Simulation summary

NbB(010)/monoclinic BiVO$_{4}$(11$\bar{1}$) stack, lattice match 4
functional: r2SCAN+rVV10
remark: this method failed a lab check: work of separation
work of interfacial separation: 2.77 J/m^2

La$_{0.5}$Bi$_{0.5}$InO$_{3}$/SrSnO$_{3}$ heterojunction, strained to NdScO$_{3}$ (001)
functional: a dielectric-dependent hybrid+SOC
VBM of the first layer relative to the second layer: 1.387 eV
calculated band gap E$_{g}$ of the first layer: 4.018 eV
calculated band gap E$_{g}$ of the second layer: 4.411 eV

Al3 Ca10 O50 Si10 Ta3 Ti4 (space group No. 2)
functional: r2SCAN shifted to the HSE06 gap
n$_{∞}$: 1.85
optical permittivity ε$_{opt}$: 3.43
refractive index at 589 nm: 1.88
optical anisotropy Δn in the long-wavelength limit: 0.106
double refraction for 589 nm light: 0.120
reciprocal dispersive power: 36

Zr8Pd3Zn (space group P4/mmm), (100) surface, ending in Zr4PdZn over Zr4Pd2
functional: DFT-r2SCAN
workfunction: 3.52 eV

BiAs (space group R3m)
functional: r2SCAN+rVV10
bulk modulus K: 46 GPa

Ba2Bi2O5 (space group P4/mmm), holes
functional: HSE06+SOC
maximum PF/τ at room temperature: 2.2 ×10¹⁰ W/(m K² s)
maximum PF/τ at 600 K: 5.2 ×10¹⁰ W/(m K² s)
maximum PF/τ at 900 K: 7.9 ×10¹⁰ W/(m K² s)

LuSbO4 (space group I41/amd), on the lattice of LuVO4
functional: DFT-HSE06
remark: doubtful: two programs disagree under PBEsol
calculated minimum direct band gap: 4.534 eV

Ca2Pt3ZnGa4 (space group P-4m2)
functional: DFT-r2SCAN
calculated bandgap: 0.00 eV

Cs2Ca2NpO6 (space group C2/m)
functional: r2SCAN+U
mean Cs Bader volume: 32.8 Å3
mean Ca Bader volume: 12.3 Å3
mean Np Bader volume: 14.3 Å3
mean O Bader volume: 17.1 Å3

K2Au2SnS4 (space group P-1)
functional: r2SCAN+rVV10
effective mass of electrons at an angle of 7° to [10$\bar{1}$]: 0.40 m₀
m$_{e}$* at 11° from the (010) plane normal: 0.53 m₀
effective mass of electrons at an angle of 12° to [101]: 0.70 m₀

ordered Cd$_{0.5}$Zn$_{0.5}$F$_{2}$ (space group No. 88)
functional: DFT-HSE06
calculated lowest direct bandgap: 5.98 eV
bandgap calculated with spin–orbit coupling (SOC): 5.88 eV

CoSi2 on GaP(001)
functional: r2SCAN with HSE06 band edges
remark: this method failed a lab check: a barrier's change between two contacts on one III–V crystal; this method failed a lab check: a barrier's change between two nitrides or other such compounds on Si or Ge
Schottky barrier to the conduction band: 1.32 eV
Schottky barrier to the valence band: 0.92 eV

Cl6 K1 Rh1 Sr1 (space group No. 163)
functional: r2SCAN+rVV10
basal-plane hole effective mass: 8.9 m₀
m$_{h}$* along c: 5.6 m₀

CrAsS (space group P213)
functional: r2SCAN and HSE06
static relative permittivity: 13.4

HfMoSn4 (space group I4/mcm)
functional: DFT-r2SCAN
interband contribution to ε$_{2}$ at 3 eV: 18
interband contribution to ε$_{2}$ at 5 eV: 13

Ca1 F10 Fe2 (space group No. 7)
functional: r2SCAN+U
second-order elastic constant C$_{11}$: 21.6 GPa
second-order elastic constant C$_{12}$: 21.4 GPa
second-order elastic constant C$_{13}$: 11.9 GPa
second-order elastic constant C$_{22}$: 45.9 GPa
second-order elastic constant C$_{23}$: 15.9 GPa
second-order elastic constant C$_{33}$: 56.7 GPa